First-principles data

r²SCANh predicts that orthorhombic SnS (Pnma) has a unit cell volume of 204.2 Å³, a number of formula units Z of 4 and a volume per atom of 25.52 Å³.

r²SCAN+U predicts that FrNiPdF5 (Imma) has a unit cell volume (32 atoms) of 531.8 Å³ and a volume per atom of 16.62 Å³.

MACE-MPA-0 (machine-learned potential) predicts that Sn₈CuAg (C222) has a unit cell volume of 510.5 Å³ and a number of formula units Z of 2.

PBEsol+D3(BJ) gives Sb2Se2Te (R3m) a unit cell volume (hexagonal axes) of 405.9 Å³, a number of formula units Z of 3 and a volume per atom of 27.06 Å³.

r²SCAN+rVV10 gives La₃NTe₃ (Pnma) a unit cell volume (Z = 8) of 1714 Å³.

DFT (r2SCAN) gives B82-Zr2Al (P63/mmc) a unit cell volume (6 atoms) of 123.3 Å³ and a volume per atom of 20.55 Å³.

rVV10 predicts that Ac₂SiBr₂ (P3̄m1) has a unit cell volume of 181.8 Å³ and a number of atoms in the cell of 5.

DFT-PBEsol gives SnGa₄Sb₂Te (I4̄2m) a unit cell volume (16 atoms) of 464.9 Å³.